Computed values

InGaZnO₄ (P2/m), defect pair of a Zn-on-Ga antisite defect and substitutional Sn on the Ga site, ordered alloy phase by PBE0 -> binding energy E_b for Sn_{Ga}¹⁺ + Zn_{Ga}⁰ -> (Sn_{Ga}-Zn_{Ga})¹⁺ (positive means attraction) 0.11 eV, binding energy E_b for Sn_{Ga}¹⁺ + Zn_{Ga}¹⁻ -> (Sn_{Ga}-Zn_{Ga})⁰ (positive means attraction) 0.55 eV
monoclinic HfO2 (P21/c), Nb on Hf's site next to interstitial N by r²SCAN (remark: Nb_Hf–N_i(-2) can rearrange into a lower defect; Nb_Hf–N_i can rearrange into a lower defect; N_i(-3) can rearrange into a lower defect; the host may rearrange around N_i(-3); N_i can rearrange into a lower defect) -> binding energy E_b for Nb_{Hf}¹⁺ + Nᵢ³⁻ -> (Nb_{Hf}-Nᵢ)²⁻ (positive means attraction) 1.33 eV
monoclinic ZrO₂ (P2₁/c), defect pair of substitutional Mg on the Zr site and substitutional Al on the Zr site by r²SCAN (remark: the host may rearrange around Al_Zr–Mg_Zr(-1)) -> binding energy E_b for Al_{Zr}¹⁻ + Mg_{Zr}⁰ -> (Al_{Zr}-Mg_{Zr})¹⁻ (positive means attraction) 1.05 eV
β-Si₃N₄, defect pair of substitutional B on the Si site and substitutional B on the Si site by HSE (remark: the host may rearrange around B_Si–B_Si(+1)) -> binding energy E_b for Fermi energy at the valence band edge (positive means attraction) 1.68 eV
GaN, defect pair of substitutional Cd on the Ga site and substitutional C on the Ga site by HSE -> binding energy E_b for Fermi energy at the valence band edge (positive means attraction) 1.32 eV, binding energy E_b for Fermi energy at mid-gap (positive means attraction) 1.01 eV, binding energy E_b for Fermi energy at the conduction band edge (positive means attraction) 1.01 eV, binding energy E_b for neutral pair from neutral constituents (positive means attraction) 3.74 eV
4H-SiC (P63mc), P on Si's site next to P on Si's site by HSE -> binding energy E_b for P_{Si}¹⁺ + P_{Si}¹⁺ -> (P_{Si}-P_{Si})²⁺ (positive means attraction) -0.51 eV, binding energy E_b for P_{Si}¹⁺ + P_{Si}¹⁺ + e⁻ -> (P_{Si}-P_{Si})¹⁺ (positive means attraction) -0.19 eV, binding energy E_b for P_{Si}¹⁺ + P_{Si}¹⁺ + 2 e⁻ -> (P_{Si}-P_{Si})⁰ (positive means attraction) -0.09 eV